DFT results

r2SCAN run on rhombohedral TlPbO3 (No. 161) finished: magnetic moment = 0.00 μB/formula unit
PBEsol run on orthorhombic MoTi2VO8 (No. 35) (remark: another spin order may be lower) finished: total magnetization = 2.92 μB per formula unit
r2SCAN run on tetragonal Be6AsP3 (No. 109) finished: magnetic moment per formula unit = 0.00 μB
r2SCAN run on cubic ScHf3BN3 (No. 221) finished: magnetic moment = 0.00 μB/formula unit
r2SCAN run on trigonal Co6Ni6H5 (No. 164) (remark: the magnetic order is undecided) finished: total spin moment = 11.89 μB per formula unit
r2SCAN run on monoclinic AgNiPd2O6 (No. 12) finished: total magnetic moment = 0.00 μB per formula unit
r2SCAN+rVV10 run on Bi2S3 (R-3m) finished: magnetic moment per formula unit = 0.00 μB
PBE run on cubic Ca2IrAu (No. 225) finished: magnetic moment = 0.00 μB per formula unit
vdW-DF-cx run on monoclinic TaSeCl (No. 11) finished: total magnetization = 0.00 μB per formula unit
r2SCAN+D4 run on zabuyelite (Li2CO3) (C2/c) finished: magnetic moment per formula unit = 0.00 μB
PBE run on rhombohedral Ca2CoNi3 (No. 166) finished: total magnetic moment = 1.99 μB per formula unit
r2SCAN run on FeSc2Te2 (I-42d) finished: net magnetic moment = 0.00 μB/formula unit
PBEsol+SOC run on trigonal NdAlSi2 (No. 164) (remark: another spin order may be lower) finished: net magnetic moment = 3.38 μB/formula unit
r2SCAN run on tetragonal NdRu2AsP (No. 107) (remark: another spin order may be lower) finished: net moment per formula unit = 3.31 μB
r2SCAN0 run on GdB6 (Pm-3m) (remark: in its own antiferromagnetic order) finished: total magnetic moment per formula unit = 0.00 μB
HSE06 run on orthorhombic ZnInAsTe (No. 31) finished: net moment = 0.00 μB/formula unit